First-principles data

We ran GGA-PBEsol on IrPt3Si8 (Pm-3m) and found that its volume of the unit cell (Z = 1) is 188.1 Å³. When NaMgBi (P-62m) is calculated with r2SCAN meta-GGA, the unit cell volume (Z = 3) is 248.2 Å³. When SnGe (I-4m2) is calculated with GGA-PBEsol, the cell volume is 90.03 Å³ and the number of formula units Z is 2. When InRe3Se4Br2 (P-1) is calculated with r2SCAN+rVV10, the unit cell volume (20 atoms) is 503.0 Å³. We ran r2SCAN meta-GGA on alpha-Ti (P63/mmc) and found that its cell volume V (2 atoms) is 34.61 Å³. We ran r2SCAN meta-GGA on SrSn2As2 (R-3m) and found that its unit cell volume (hexagonal axes) is 420.6 Å³ and its number of atoms in the cell is 15. When ScNi2In (Fm-3m) is calculated with SCAN, the unit cell volume is 237.5 Å³, the number of formula units Z is 4 and the volume per atom is 14.84 Å³. We ran r2SCAN+U on PbBiFeTiO6 (R3) and found that its cell volume (hexagonal axes) is 375.9 Å³, its number of formula units Z is 3 and its volume per atom is 12.53 Å³. When Ir2HgGa (Fm-3m) is calculated with r2SCAN meta-GGA, the unit cell volume (Z = 4) is 250.4 Å³ and the volume per atom is 15.65 Å³. We ran r2SCAN meta-GGA on V5Cr3 (P4/mmm) and found that its unit-cell volume is 99.42 Å³ and its number of atoms in the cell is 8. We ran GGA-PBEsol on strontium sulphite (P21/m) and found that its cell volume is 139.1 Å³ and its number of formula units Z is 2. We ran r2SCAN+rVV10 on AgSn4Te4I (I4/m) and found that its unit cell volume (Z = 2) is 625.4 Å³. We ran r2SCAN meta-GGA on Ba4In6O13 (Iba2) and found that its unit cell volume (Z = 4) is 1453 Å³. We ran r2SCAN+rVV10 on Na2Mg3F8 (Cmcm) and found that its cell volume V is 590.7 Å³ and its number of atoms in the cell is 52. When Li2AgIn (F-43m) is calculated with vdW-DF-cx, the unit cell volume (16 atoms) is 278.0 Å³. We ran GGA-PBEsol on CaLa2O4 (Fd-3m) and found that its unit cell volume (Z = 8) is 1020 Å³ and its volume per atom is 18.22 Å³. We ran PET-OMAD-S (machine-learned potential) on ordered Ga0.6Al0.4P (R3m) and found that its unit cell volume (hexagonal axes) is 607.6 Å³ and its number of atoms in the cell is 30. We ran optB86b-vdW on WNbSi4 (P4/mmm) and found that its conventional cell volume (Z = 1) is 84.87 Å³. When AgTi3Te6 (P-31m) is calculated with r2SCAN+rVV10, the unit cell volume is 267.2 Å³, the number of formula units Z is 1 and the volume per atom is 26.72 Å³. When InGaSe2 (P21/m) is calculated with HISS, the unit cell volume is 252.5 Å³ and the number of formula units Z is 2. We ran GGA-PBEsol on AgSb2PSe2 (I-4m2) (remark: doubtful: it relaxed to a cell whose proportions differ from the given one's by over 8%) and found that its unit cell volume (12 atoms) is 300.6 Å³. When Y2TeH4 (R-3m) is calculated with GGA-PBEsol, the cell volume (hexagonal axes) is 278.7 Å³ and the number of atoms in the cell is 21. We ran r2SCAN meta-GGA on FePd6Bi (P4/mmm) and found that its cell volume V is 126.4 Å³ and its number of atoms in the cell is 8. We ran GGA-PBEsol on V2Al (I4/mmm) and found that its cell volume V (Z = 2) is 82.91 Å³. When bismuth monoselenide (I-4) is calculated with r2SCAN+rVV10, the volume of the unit cell is 526.9 Å³ and the number of atoms in the cell is 16. When Cu4InSn2Sb (I4/mmm) is calculated with PET-OMat-S (machine-learned potential), the unit cell volume (Z = 2) is 322.1 Å³. We ran GGA-PBEsol on Nb2Co3Ir (R-3m) and found that its conventional cell volume (hexagonal axes, 18 atoms) is 235.6 Å³ and its volume per atom is 13.09 Å³. We ran r2SCAN meta-GGA on Ca2LuSbO6 (R-3) and found that its volume of the conventional unit cell (hexagonal axes, Z = 3) is 391.2 Å³ and its volume per atom is 13.04 Å³. We ran DFT-LDA on tetrachlorostannane (P-43m) and found that its cell volume (Z = 1) is 131.7 Å³ and its volume per atom is 26.34 Å³. When Li2MgSiTe4 (I-4) is calculated with HSE06+D3, the conventional cell volume is 456.0 Å³, the number of atoms in the cell is 16 and the volume per atom is 28.50 Å³. We ran GGA-PBEsol on Mo2GaC (P-6m2) and found that its unit cell volume (4 atoms) is 51.30 Å³. When NaLiCuP (Pmn21) is calculated with r2SCAN meta-GGA, the unit cell volume is 310.7 Å³ and the number of formula units Z is 4.